| Compound | Space group | Case | Functional | Remark | Result |
|---|---|---|---|---|---|
| pyrite PtP2 | - | P vacancy | r2SCAN with HSE06 band edges | - | transition level above valence band (-2/-3) 1.44 eV; transition level below conduction band (-2/-3) 0.24 eV |
| kappa-Al2O3 | - | C dopant on an O site, site at 0.02 0.82 0.13, multiplicity 4, Wyckoff letter a | r2SCAN with HSE06 band edges | - | transition level above valence band (+4/+3) 1.73 eV; transition level below conduction band (+4/+3) 5.27 eV; transition level above valence band (+3/+2) 2.33 eV; transition level below conduction band (+3/+2) 4.67 eV; transition level above valence band (+2/+1) 2.40 eV; transition level below conduction band (+2/+1) 4.60 eV |
| triclinic CaSi2O5 | - | Ca interstitial | HSE | further charges may be stable | transition level above valence band (+2/+1) 4.88 eV; transition level below conduction band (+2/+1) 2.06 eV; transition level above valence band (+1/0) 4.98 eV; transition level below conduction band (+1/0) 1.96 eV |
| Ga4TiO8 | C2/m | interstitial Ti | DD-RSH-CAM | - | transition level above valence band (+3/+2) 4.54 eV; transition level below conduction band (+3/+2) 1.31 eV |
| perovskite CsCaF3 | - | Na dopant on a Ca site | r2SCAN with HSE06 band edges | further charges may be stable | transition level above valence band (0/-1) 2.49 eV; transition level below conduction band (0/-1) 6.75 eV |
| tetragonal SrSnO3 | I4/mcm, no. 140 | Sb dopant on a Sn site | DD-RSH-CAM | - | transition level above valence band (+1/0) 4.80 eV; transition level below conduction band (+1/0) 0.01 eV |
| Sm(SeO3)Cl | Pnma, no. 62 | O interstitial | r2SCAN with HSE06 band edges | further charges may be stable; 4f levels left out | transition level above valence band (-1/-2) 3.00 eV; transition level below conduction band (-1/-2) 3.04 eV |
| wurtzite GaN | - | C dopant on a Ga site adjacent to an O dopant on a N site | r²SCAN | - | transition level above valence band (+2/+1) 1.89 eV |